First-principles data

formula; space group; theory; result
CuCd3Cl8; C2/m; r2SCAN+rVV10; "electron mass (along c) 5.4 m_e; electron mass (along b) 5.6 m_e; electron mass (normal to the bc plane) 20 m_e"
Cl2F5Hg2Rb3; I4/mmm; DFT-r2SCAN; "electron mass (in the ab plane) 0.53 m_e; electron mass (along c) 0.48 m_e"
Ba6N3Br2Cl; P-3m1; r2SCAN+rVV10; "electron mass (in the ab plane) 0.54 m_e; electron mass (along c) 0.77 m_e"
AlF5Sr; P2_12_12_1; DFT-r2SCAN; "electron mass (along b) 0.51 m_e; electron mass (along a) 0.53 m_e; electron mass (along c) 0.53 m_e"
BiErK2Se4; P2/m; r2SCAN+rVV10; "electron mass (along b) 0.20 m_e; electron mass (at 5° from a) 0.39 m_e; electron mass (at 5° from the normal to the ab plane) 2.0 m_e"
Co5MgMnO12; P1; r2SCAN+U+rVV10; "electron mass (at 10° from the normal to the ac plane) 30 m_e; electron mass (at 10° from a) 48 m_e"
K5NbP4Sr; Cc; r2SCAN+rVV10; "electron mass (along b) 2.4 m_e; electron mass (at 4° from the normal to the ab plane) 2.8 m_e; electron mass (at 4° from a) 5.1 m_e"
Li3PaPu3S8; R-3m; DFT-r2SCAN; electron mass (in the ab plane) 10 m_e